Simulation summary

PBE gives cubic Ga<sub>4</sub>Sb<sub>3</sub>P (space group P-43m) a volume of the unit cell of 220.0 Å³, a number of atoms in the cell of 8 and a volume per atom of 27.50 Å³.
r²SCAN gives tetragonal Co<sub>2</sub>CrMo (space group P4/mmm) a unit cell volume of 49.04 Å³ and a number of atoms in the cell of 4.
MACE-MPA-0 (machine-learned potential) predicts that hexagonal SnZnLu (space group P6<sub>3</sub>/mmc) has a volume of the conventional unit cell (6 atoms) of 131.1 Å³ and a volume per atom of 21.85 Å³.
PBE gives rock salt LaTe a unit cell volume (Z = 4) of 272.6 Å³ and a volume per atom of 34.08 Å³.
r²SCAN predicts that monoclinic TaScSrBaO<sub>6</sub> (space group Cm) has a unit-cell volume (20 atoms) of 271.5 Å³.
LDA predicts that cubic PdCo<sub>3</sub>Fe<sub>4</sub> (space group Im-3m) has a conventional cell volume (Z = 2) of 180.2 Å³.
PBEsol gives rhombohedral Co<sub>7</sub>Mo<sub>4</sub>Ti<sub>2</sub> (space group R3m) a volume of the unit cell (hexagonal axes, Z = 3) of 479.4 Å³ and a volume per atom of 12.29 Å³.
MACE-MPA-0 (machine-learned potential) gives pyrite-type PdSe<sub>2</sub> a volume of the conventional unit cell (12 atoms) of 245.0 Å³.
r²SCAN predicts that tetragonal ZnRh<sub>2</sub>Ta (space group P4/mmm) has a volume of the conventional unit cell (Z = 1) of 58.27 Å³.
PET-OMat-S+D3(BJ) (machine-learned potential) predicts that cubic RbO<sub>4</sub>Cl (space group F-43m) has a conventional cell volume of 451.0 Å³ and a number of atoms in the cell of 24.
r²SCAN gives rhombohedral Al<sub>2</sub>Mg<sub>15</sub>Ca<sub>2</sub> (space group R-3m) a volume of the conventional unit cell (hexagonal axes, Z = 3) of 1370 Å³.
r²SCAN predicts that tetragonal NaInO (space group P4<sub>2</sub>22) has a unit-cell volume of 255.0 Å³ and a number of atoms in the cell of 12.
PET-OMat-S (machine-learned potential) gives In8P3As5 (space group Amm2) a unit cell volume of 909.1 Å³ and a number of atoms in the cell of 32.
r2SCAN+D3(BJ) gives trigonal PtSnS<sub>4</sub> (space group P-3m1) a unit cell volume (Z = 1) of 124.9 Å³.
r²SCAN predicts that monoclinic Si (space group P2<sub>1</sub>/m) has a conventional cell volume of 207.5 Å³, a number of atoms in the cell of 10 and a volume per atom of 20.75 Å³.
PBE gives cubic Zn<sub>4</sub>Se<sub>3</sub>S (space group Pm-3m) a unit-cell volume of 149.6 Å³ and a number of formula units Z of 1.